According to DFT-r2SCAN, La2Mg6Ag (space group C2/m) has a unit cell volume (Z = 2) of 467.8 Å³. According to DFT-r2SCAN, Mn3SeO8 (space group P2) (remark: not the ground state) has a volume of the conventional unit cell (Z = 1) of 116.6 Å³. According to DFT-r2SCAN, Sr2CaPd3Si6 (space group C2/m) (remark: doubtful: it relaxed to a cell whose proportions differ from the given one's by over 8%) has a unit cell volume of 488.2 Å³ and a number of atoms in the cell of 24. At the DFT-r2SCAN level, Mn6Cu3Ga (space group P4/nmm) shows a unit cell volume of 269.4 Å³ and a number of atoms in the cell of 20. At the DFT-r2SCAN level, La2Os2Zn (space group C2/c) shows a volume of the unit cell of 445.8 Å³ and a number of atoms in the cell of 20. At the DFT-PBEsol level, manganese(IV) oxide (MnO2) (space group Fm-3m) shows a unit cell volume of 105.2 Å³ and a number of atoms in the cell of 12. At the DFT-PBE level, Nd2Fe15Co2 (space group R-3m) shows a conventional cell volume (hexagonal axes, 57 atoms) of 789.4 Å³. At the r2SCAN+rVV10 level, HgBeTe2 (space group I-42d) shows a unit cell volume of 444.8 Å³ and a number of atoms in the cell of 16. At the r2SCAN+rVV10 level, CuInI4 (space group I-4) shows a conventional cell volume (12 atoms) of 447.2 Å³. According to DFT-r2SCAN, YPb2 (space group P6/mmm) has a unit-cell volume (Z = 1) of 89.04 Å³. According to SevenNet-0 (machine-learned potential), AgNaTa2O6 (space group Amm2) has a conventional cell volume (20 atoms) of 253.9 Å³ and a volume per atom of 12.70 Å³. At the DFT-r2SCAN level, TbMgPd (space group P-62m) shows a conventional cell volume of 194.5 Å³, a number of formula units Z of 3 and a volume per atom of 21.61 Å³. At the rev-vdW-DF2 level, VSiCSn (space group P3m1) shows a unit cell volume of 71.08 Å³ and a number of atoms in the cell of 4. According to rVV10, TaTi3S4Se4 (space group P3m1) has a cell volume (12 atoms) of 254.5 Å³. According to r2SCAN+rVV10, Hg8Cd7RhTe8Se8 (space group P1) has a unit-cell volume of 996.2 Å³, a number of formula units Z of 1 and a volume per atom of 31.13 Å³. At the DFT-HSE06 level, BaRa3F8 (space group Pm-3m) shows a conventional cell volume (12 atoms) of 256.3 Å³. According to DFT-r2SCAN, LaRh2P2 (space group P4/nmm) has a volume of the unit cell of 169.5 Å³ and a number of atoms in the cell of 10. According to DFT-PBE, CsRh2SbAs (space group I4mm) has a unit cell volume of 265.6 Å³ and a number of formula units Z of 2. According to r2SCAN+U, FeVO3 (space group R-3) has a unit-cell volume (hexagonal axes, 30 atoms) of 304.2 Å³ and a volume per atom of 10.14 Å³. According to PET-MAD-S 1.6 (machine-learned potential), Ba2Cu2AsSbF2 (space group P4mm) has a unit-cell volume (8 atoms) of 174.0 Å³ and a volume per atom of 21.75 Å³. According to DFT-PBEsol, Y2Ge2O7 (space group C2/m) has a unit cell volume of 308.1 Å³ and a number of atoms in the cell of 22. According to MACE-MPA-0 (machine-learned potential), V2WCr3 (space group Cmmm) has a cell volume of 156.8 Å³ and a number of formula units Z of 2. At the DFT-PBEsol level, Li2Ba2ZrS5 (space group C2/m) shows a volume of the conventional unit cell (20 atoms) of 450.6 Å³. According to DFT-PBEsol, Pd3AuSn6 (space group R-3m) has a unit cell volume (hexagonal axes) of 654.5 Å³ and a number of formula units Z of 3.